Computed values

compound, symmetry, system, method, remark, result
Y(SeO4)Cl, C2/m, -, r2SCAN shifted to the HSE06 gap, -, direct absorption onset at α = 1 μm⁻¹ 5.06 eV; calculated offset of the absorption onset above the band gap 0.44 eV; direct absorption onset at α = 10 μm⁻¹ 6.12 eV; absorption coefficient at 589 nm from direct transitions 0.00 per μm; ideal PCE at 0.5 μm absorber thickness (direct transitions only) 0.0 %
Hf3Se4, P63/m, -, r2SCAN meta-GGA, -, B0 68 GPa
CaNb2O4, Pbcm, -, r2SCAN meta-GGA, -, maximum polar-mode LO frequency ωLO 716 cm^-1
ζ′-Au5Sn, -, under uniaxial strain of +0.75% in the [0001] direction, r2SCAN meta-GGA, -, lowest zone-centre optic mode frequency (negative when imaginary) 32.28 cm^-1
LaRhZn2, Pmmn, -, r2SCAN meta-GGA, -, imaginary part of the interband dielectric function at 3 eV 13; imaginary part of the interband dielectric function at 5 eV 8.0
BaSrHfZrO6, F-43m, -, HSE06 hybrid DFT, -, calculated minimum direct band gap 5.00 eV; calculated Eg^SOC 4.95 eV; calculated lowest direct bandgap including spin-orbit interaction 4.95 eV
zincblende Si0.5Ge0.5, F-43m, "H-C pair (H(i)–C(Si)), ordered mixed crystal", HSE06 hybrid DFT, C_Si–H_i(-1) can rearrange into a lower defect; C_Si–H_i can rearrange into a lower defect; C_Si(0) can rearrange into a lower defect, pairing energy (positive if bound) for EF at the CBM 0.82 eV
TlTaS3, Pnma, -, r2SCAN meta-GGA, -, electron effective mass along b 0.35 m₀; electron effective mass along [001] 4.0 m₀; electron effective mass along the a axis 4.0 m₀